Calculated properties

At the GGA-PBEsol level, AsBiGa2Sn4 (space group C2) shows a density of states N(E) averaged over approximately EF ± 0.4 eV of 0.149 states/eV per atom.

According to GGA-PBEsol, WNb2C2Si (space group P63/mmc) has a min. optical phonon freq. at Γ (imag. as negative) of 58.82 cm^-1.

According to r2SCAN shifted to the HSE06 gap, NaCuZrS3 (space group Cmcm) has a refractive index at 589 nm for light polarized along a of 3.12, a refractive index along the b axis at 589 nm of 2.77 and a refractive index at 589 nm for light polarized along c of 3.38.

At the r2SCAN+rVV10 level, BiSbY2 (space group R-3m) (remark: metallic, and in good metals electrons carry most of the heat) shows a κe at 300 K (Wiedemann–Franz, r2SCAN) of 28 W/m·K, a B/G ratio of 1.62, a longitudinal sound velocity of 4.06 km s⁻¹, a shear wave velocity of 2.36 km s⁻¹, an average sound velocity of 2.62 km s⁻¹, a θ_Debye of 250 K and an amorphous limit of the lattice thermal conductivity of 0.50 W/m·K.

According to r²SCAN, CdCu2GeS3Te (space group Cm) has an rms displacement of S along one axis at 0 K of 5.1 pm, an rms displacement of S along one axis at 300 K of 10.2 pm, an rms displacement of Cu along one axis at 0 K of 5.5 pm, an rms displacement of Cu along one axis at 300 K of 13.6 pm, an rms displacement of Ge along one axis at 0 K of 4.1 pm and an rms displacement of Ge along one axis at 300 K of 9.2 pm.

According to r2SCAN+U, the (011) surface of Y3MoO7 (space group C2221) has an adsorption energy of H2O at a cation site of -1.02 eV, an adsorption energy of NH3 at a cation site of -0.91 eV and a cation-site adsorption energy of H2O relative to that of NH3 of -0.10 eV.

At the r2SCAN+U level, manganic phosphate (space group C2/c) (at a temperature of 600 K) shows a lattice thermal conductivity along the a axis within a single 100 nm grain of 4.1 W/m·K, a phonon thermal conductivity in the b direction inside one 100 nm grain of 3.9 W/m·K and a c-axis lattice thermal conductivity of a single 100 nm grain of 2.8 W/m·K.

At the PET-MAD-S 1.6 (machine-learned potential) level, Cs3KH3Br (space group Pmmm) shows a compression modulus of 11 GPa.